First-principles data

DFT-PBEsol run on Pb8Te3SeH8 [C2/m] finished: avg. NN distance at the Pb site (4 neighbors) = 2.371 Å